Calculated properties

NbNiRuPt (No. 47) by r2SCAN meta-GGA => volume scaling exponent of the magnetic moment 2.39, K 261 GPa
Zr2AlGe3 (No. 38) by r2SCAN meta-GGA => per-atom electron population of the occupied Ge(4p) states 2.8, normalized first moment of the occupied Ge 4p projected density of states about EF -3.21 eV
CsBaPO4 (No. 11) by r2SCAN shifted to the HSE06 gap => lowest photon energy with direct absorption coefficient α_dir ≥ 1 μm⁻¹ 7.00 eV, calculated onset energy in excess of the band gap Eg 0.79 eV, lowest photon energy with direct absorption coefficient α_dir ≥ 10 μm⁻¹ 7.47 eV, coefficient of direct absorption for 589 nm light 0.00 per μm, limiting efficiency of a 0.5-micrometre-thick solar cell based on the direct absorption spectrum 0.0 %
LiLa2RuO6 (No. 14) by HSE06 hybrid DFT => calculated bandgap 2.55 eV
Sr2RhPdBi4 (No. 38) by r2SCAN+rVV10 => plasma energy 3.06 eV, vF,rms 5.15 ×10⁵ m/s, ρ·λ 29.2 ×10⁻¹⁶ Ω m², minimum plasma frequency 1.86 eV, maximum Drude plasma frequency 3.81 eV, resistivity–mean free path product along the best axis 20.6 ×10⁻¹⁶ Ω m²
ScZr (No. 59) by r2SCAN meta-GGA => wavelength of the dip in R(λ) 740 nm, R at the reflectance dip 53 %
Ni9Pd2B10 (C2/m) by r2SCAN meta-GGA => bulk elastic modulus 261 GPa
K6Na3GaSb4 (No. 194), manganese replacing gallium (Mn_Ga) by r2SCAN+rVV10 with HSE06 band edges => emission FWHM at 300 K for hole capture in charge state -1 0.29 eV